Calculated properties

Formula	Space group	System	Theory	Remark	Result
Hf4AlBi2	I4/mcm	-	r2SCAN	-	average QTAIM charge of Hf 0.91 e; average QTAIM charge of Al -1.19 e; average QTAIM charge of Bi -1.22 e
In2O3	-	C migration by the vacancy mechanism, bixbyite, on O's site, paired with a vacancy of O, charge 0	RPA+ on HSE06's orbitals	r2SCAN's barrier changed by -0.36 eV from the smaller supercell to the larger, so it may not be converged in the cell's size; this method missed its lab check	activation energy for migration at least along [1 1 1] 2.01 eV
CrTiNbO6	P312	-	r2SCANh	-	calculated Eg 2.95 eV
K4Hf5O12	P-3m1	temperature: 300 K	r2SCAN	-	lattice thermal conductivity along the a axis 4.5 W m-1 K-1; κph ∥ b 4.5 W m-1 K-1; phonon thermal conductivity parallel to c 3.1 W m-1 K-1
Tl3Ce2BiSe6	C2/m	-	r2SCAN+rVV10	-	Vzz(Bi) -7.83 ×10²¹ V/m²; Bi quadrupolar asymmetry parameter ηQ 0.21; unsigned quadrupole coupling constant (QCC) of Bi 79.9 MHz; highest Bi NQR frequency 13.3 MHz
Sr4In2N	I41/amd	-	r2SCAN	-	interband ε2 averaged over 800–2500 nm 12
BaGa2Si2O8	C2/c	interstitial H, in the growth that favours it most	r2SCAN with HSE06 band edges	-	E_form at the VBM (q = +1) -2.25 eV; E_form at the VBM (q = -1) 6.49 eV
Sc4Co3Cu	P4/mmm	-	r2SCAN	-	K0 99 GPa
SrCaCuO3	Imm2	-	HSE06	-	high-frequency dielectric constant ε∞ 4.19; n 2.05; optical birefringence 0.326; reflectivity below the band gap 0.118; high-frequency polarizability α∞ 9.95 Å³ per formula unit
MgZn4HgO6	C2	-	HSE06	-	ρ_calc 7.679 g/cm³; mean distance to the closest neighbouring atom 2.078 angstrom; lattice parameter a 5.359 angstrom; b-axis length 9.324 angstrom; lattice constant c 5.357 angstrom; cell angle beta (conventional cell) 109.8 deg
La3PbC	Pm-3m	-	r2SCAN	-	ρ(300 K) 96.0 μΩ·cm
Mg2In2Se4S	P-3m1	-	DD-r2SCANH with spin-orbit coupling	-	calculated Eg 2.04 eV
CuNiFeF6	P42nm	-	r2SCAN+U	-	K0 120 GPa
K3Na2InBr6	C2/m	-	HSE06	-	calculated Eg 3.81 eV
Ba3Si23	Pm-3n	-	r2SCAN	-	elastic stiffness C11 156 GPa; elastic stiffness C12 48.6 GPa; elastic stiffness C44 52.7 GPa
Zr3Ir2Au3	P-62m	-	r2SCAN	-	spectral width of the hyperbolic regime 0.00 eV; interband ε2 averaged over 800–2500 nm 46